First-principles data

C9H15N3O6S in P-1
functional: r2SCAN+rVV10
nearest neighbours (C–S): 1.73 Å

RuNiTaB2 in Imm2
functional: DFT-r2SCAN
volume: 10 Å³/atom

Sn3MgO4 in P4mm
functional: r2SCAN+rVV10
hole mass (harmonic mean over directions): 0.904 m_e

Hg2CuBS4 in I-4, sulfur-site vacancy
functional: DD-RSH-CAM
remark: further charges may be stable
transition level above valence band (+2/0): 0.63 eV
transition level below conduction band (+2/0): 0.87 eV

Ta4CP in C2/m
functional: DFT-PBEsol
remark: without LO-TO splitting
top optical phonon: 608 cm-1

AlGaZn2Sr in I4mm
functional: DFT-r2SCAN
nearest neighbours (Ga–Al): 2.59 Å
nearest neighbours (Zn–Ga): 2.59 Å
nearest neighbours (Sr–Ga): 3.33 Å

InBi2Ba3O9 in P-3m1
functional: DFT-r2SCAN
energy of formation: -2.1 eV/atom

Pb2SrTe3 in P-3m1
functional: DFT-PBEsol
hole mass (harmonic mean over directions): 0.232 m_e
shear modulus (Hill average): 23.43 GPa
Young's modulus (Hill average): 59.14 GPa
elastic constant C11: 70.68 GPa
elastic constant C12: 19.59 GPa